Calculations on gallium incorporated on the aluminum site (Ga_Al) in a-AlO (atomic ratio Al:O = 40:60) (mean over sites, Fermi level at the valence band's top, against α-Ga and fcc Al) with r²SCAN (remark: the same calculation in HSE06 failed its lab check; a learned potential made the glass) yield a formation energy of the defect with charge +1 of 3.27 eV, a formation energy of the defect with charge 0 of 3.10 eV, a formation energy of the defect with charge -1 of 7.76 eV and a formation energy of the defect with charge -2 of 11.11 eV.
Calculations on gallium incorporated on the silicon site (Ga_Si) in a-HfSiNO (atomic ratio Hf:Si:N:O = 18.2:18.2:18.2:45.5) (⟨E_f⟩ over sites, EF − E_VBM = 0 eV, elemental reservoirs: α phase of Ga and Si) with r²SCAN (remark: the same calculation in HSE06 failed its lab check in oxides; a learned potential made the glass) yield a formation energy of the defect with charge 0 of 4.02 eV, a formation energy of the defect with charge -1 of 4.42 eV, a formation energy of the defect with charge -2 of 7.84 eV and a formation energy of the defect with charge -3 of 10.90 eV.